- P-3m1 CaMg2Sb2(10-11) on R-3m Sb2Te2Se(0001): r2SCAN+rVV10 with HSE06 band edges barrier height for holes going from CaMg2Sb2 to Sb2Te2Se 0.661 eV, barrier height for electrons going from Sb2Te2Se to CaMg2Sb2 1.63 eV
- Rh2CoSe4 (space group #12), +3.6% shear strain between [001] and [010]: PBEsol+DMFT largest long-lived d-shell local moment in the paramagnetic state 0.512 μ_B, highest instantaneous on-site magnetic moment of the d electrons 1.463 μ_B, QP mass enhancement 1.437
- Mg8PtGa2 (space group C2/m): r²SCAN ε′(633 nm) -16, optical dielectric constant (imaginary part, 633 nm) 33
- AuTa3 (space group #123): r²SCAN formation energy -0.04 eV/atom
- 8H-zinc(II) sulfide: r²SCAN wavenumber shift per unit pressure of the highest-lying mode 4.9 cm-1/GPa, mode gamma of the highest-energy phonon 1.13, lowest mode Grüneisen constant from 50 cm-1 upwards -1.1, B 78 GPa [experiment: ZnS (zincblende, F-43m): bulk modulus 77 GPa (low-temperature limit)]
- InAu5Zr6 (space group #71): r²SCAN per-atom electron population of the occupied Zr(4d) states 3.1, Zr 4d-band center vs. EF (occupied states) -2.02 eV, per-atom electron population of the occupied Au(5d) states 9.5, Au 5d-band center vs. EF (occupied states) -5.10 eV, per-atom electron population of the occupied In(5s) states 1.2, In 5s-band center vs. EF (occupied states) -6.21 eV
- AgPtLa2Ge4 (space group #38): r²SCAN ε2 at 3 eV excluding the intraband (Drude) term 14, ε2 at 5 eV excluding the intraband (Drude) term 7.9
- Ca5As2OS (space group #36): r2SCAN shifted to the HSE06 gap long-wavelength limit of the optical refractive index n∞ 2.52, high-frequency dielectric constant ε∞ 6.35, RI at 589 nm 2.84, birefringence in the long-wavelength limit 0.058, birefringence at a wavelength of 589 nm 0.176, photon energy at which the direct absorption coefficient reaches 1 μm⁻¹ 1.94 eV
- P21/m ZrTe3(001) on P4mm PbTiO3(100): r2SCAN+rVV10 (remark: this method failed a lab check: work of separation) work of separation per unit area 0.418 J m-2
- NbPr3O7 (space group #63): r²SCAN (remark: 4f levels left out) E_above_hull 0.0 meV/atom, calculated density 6.47 g cm⁻³
- Li2SiSO6 (space group #146): PBE0+SOC atomic volume 8.3 A^3/atom
- SnAl4Ga3Ba2 (space group #115): r²SCAN 450 nm reflectance 62 %, 550 nm reflectance 60 %, 633 nm reflectance 58 %, 650 nm reflectance 58 %
- InAg3Sr2 (space group #8): r²SCAN ε′(633 nm) -8.0, optical dielectric constant (imaginary part, 633 nm) 15
- HgCd2MgO4 (space group #65): GGA-PBEsol atomic volume 12.4 A^3/atom
- NiLaSrH5 (space group #14): r²SCAN calculated density 4.48 g cm⁻³, signed distance to the hull of all other phases (positive above) 52 meV/atom, cohesion energy 3.30 eV/atom
- RbSbSO4F2 (space group #33): r²SCAN bulk modulus B 28 GPa
- anti-ThCr2Si2-type La2BiO2 (101) on monoclinic ZrO2 (110): r2SCAN+rVV10 shortest film–substrate distance 2.01 Å, interface dipole barrier -0.27 eV
- C8H7ClFNO (space group #9): r2SCAN+rVV10 shifted to the HSE06 gap long-wavelength limit of the optical refractive index n∞ 1.74, high-frequency dielectric constant ε∞ 3.02, RI at 589 nm 1.78, birefringence in the long-wavelength limit 0.262, birefringence at a wavelength of 589 nm 0.290, Abbe value 23
- rhombohedral B13C2 (01-12) on tetragonal TiH2 (101): r2SCAN+rVV10 work of separation per unit area 2.97 J m-2, shortest film–substrate distance 1.21 Å, work function of B13C2 minus that of TiH2 0.84 eV
- In2GaN2As (space group P3m1), +1.5% shear strain between [1-100] and [11-20]: r²SCAN (remark: without LO-TO splitting) highest optical phonon frequency at Γ 597 1/cm
- ZrN on SiGe(001): r2SCAN with HSE06 band edges (remark: this method failed its lab check) n-SBH 0.69 eV, p-SBH 0.35 eV
- C10H28Cl4P4Si (space group #2): r2SCAN+rVV10 average electron effective mass 1.60 m_e
- Sr4Y4Mn2Fe3Zr3O24 (space group P21/c), (001) surface: r²SCAN surface formation energy 1.16 J m-2
- CaZrS3O12 (space group #161): r²SCAN high-frequency dielectric constant ε∞ 2.48, vibrational part of the static dielectric constant 4.76, refractive index 1.57, linear birefringence 0.006, sub-gap reflectivity R 0.050, electronic polarizability 21.7 Å³ per formula unit
- Ga6W7P6O24Te14 (space group #143): HSE06+D3 atomic volume 18.5 A^3/atom
- barium zinc oxysulfide (space group #63): DD-RSH-CAM with spin-orbit coupling calculated excess of the smallest direct bandgap over the fundamental bandgap at the DD-RSH-CAM level 0.36 eV
- MnY2N3 (space group #71): r2SCAN shifted to the HSE06 gap long-wavelength limit of the optical refractive index n∞ 3.25, high-frequency dielectric constant ε∞ 10.6, RI at 589 nm 3.27, birefringence in the long-wavelength limit 0.656, birefringence at a wavelength of 589 nm 1.022, photon energy at which the direct absorption coefficient reaches 1 μm⁻¹ 1.31 eV
- MoNpSr2O6 (space group #14): HSE magnitude of the largest Np magnetic moment within atomic spheres 1.99 μ_B, magnitude of the largest Mo magnetic moment within atomic spheres 1.63 μ_B
- NpIn3La2Te6 (space group #12): r2SCAN+rVV10 atomic volume 35.9 A^3/atom
- YbNbO4 (space group C2/c): r²SCAN electron effective mass for density of states calculations 18 m_e, effective DOS Nc (T = 300 K) 1.9e+21 cm^-3, spacing of the two lowest conduction bands in the spin channel of the CBM 0.00 eV, energy distance to the bottom of the conduction band of opposite spin 2.91 eV, mh* 4.1 m_e, mh* (DOS) 3.0 m_e
- 2H-molybdenum(IV) sulfide: r2SCAN+rVV10 average linear thermal expansion coefficient at 100 K 4.1 ppm/K, average linear thermal expansion coefficient at 200 K 6.4 ppm/K, average linear thermal expansion coefficient at 300 K 7.4 ppm/K, average linear thermal expansion coefficient at 400 K 7.8 ppm/K, average linear thermal expansion coefficient at 500 K 8.0 ppm/K, average linear thermal expansion coefficient at 700 K 8.1 ppm/K [experiment: linear thermal expansion coefficient 5.84 10⁻⁶/K (hexagonal, polycrystal, 300 to 810 K, pellet, 95% dense)]
- NiPtAl2 (space group P4/mmm): PBEsol+DMFT largest long-lived d-shell local moment in the paramagnetic state 0.069 μ_B, highest instantaneous on-site magnetic moment of the d electrons 0.947 μ_B, QP mass enhancement 1.129